DFT results

At the r2SCAN level, SmCu6In6 (Immm) shows a cell volume V of 456.6 Å³ and a number of formula units Z of 2. At the PBEsol level, La4AgS7 (C2/m) shows a cell volume V (24 atoms) of 578.4 Å³ and a volume per atom of 24.10 Å³. According to PET-OMat-S (machine-learned potential), Hf2ZrCr2N5 (I4/mmm) has a cell volume V of 218.2 Å³ and a number of atoms in the cell of 20. At the PBE level, ordered Hf1.5Zr0.5V (Fd-3m) shows a cell volume V (96 atoms) of 1855 Å³. At the PBEsol level, NiMoO3 (R-3) shows a cell volume V (hexagonal axes) of 297.0 Å³ and a number of formula units Z of 6. At the r2SCAN level, Ba3MgIn3 (C2/m) shows a cell volume V (28 atoms) of 1068 Å³. According to HSE06, Mg2InSbO6 (R3) has a cell volume V (hexagonal axes) of 336.6 Å³, a number of atoms in the cell of 30 and a volume per atom of 11.22 Å³. According to HSE06, SrMgAg (P4/nmm) has a cell volume V (6 atoms) of 176.4 Å³.